{"formula": "F5GaMg", "sg": "C2/c", "case": "biaxially strained by -1.2% in the (100) plane", "xc": "HSE06", "longest F–X distance (X = first-shell neighbor) [angstrom]": 2.026, "ε_⊥ (normal to the (100) plane) [%]": 0.138}